{"compound": "CaCu5-type LaCo5", "space_group": "P6/mmm", "method": "revTPSS", "mass density [g cm⁻³]": 8.62, "density of states at the Fermi level [per eV per atom]": 1.59, "measured": "density = 7.983 g/cm³ (CaCu5 type, X-ray density)"}
{"compound": "monoclinic ordered Hg0.4Zn0.6Se", "space_group": "P21", "method": "r2SCAN+rVV10", "mass density [g cm⁻³]": 6.64, "energy relative to the most stable decomposition products [meV atom⁻¹]": 19, "cohesive energy [eV per atom]": 2.58}
{"compound": "rhombohedral Fe2MoO6", "space_group": "R3m", "method": "r2SCAN meta-GGA", "mass density [g cm⁻³]": 4.14, "energy relative to the most stable decomposition products [meV atom⁻¹]": 99, "cohesive energy [eV per atom]": 5.32}
{"compound": "FeAu3", "space_group": "P4/mmm", "method": "r2SCAN meta-GGA", "mass density [g cm⁻³]": 16.19, "energy relative to the most stable decomposition products [meV atom⁻¹]": 122, "cohesive energy [eV per atom]": 3.61, "density of states at the Fermi level [per eV per atom]": 0.61}